| Crystal | Space group | Functional | Calculated band gap [eV] |
|---|---|---|---|
| BiSbS2Te | Cm | GAM | 0.59 |
| CrNbN | P4/nmm | hybrid DFT (HSE06) | 0.00 |
| RbPO2F2 | Pnma | hybrid DFT (HSE06) | 7.31 |
| AlB2N2P | I-4m2 | DFT (PBEsol) | 0.84 |
| RbLa2Br6 | C2/m | hybrid DFT (HSE06) | 0.67 |
| K3SeH | Pm-3m | DFT (PBEsol) | 2.95 |
| Rb3PbHg2F9 | P-3m1 | DFT (r2SCAN) | 1.63 |
| EuAl2Se4 | Cccm | hybrid DFT (HSE06) | 3.09 |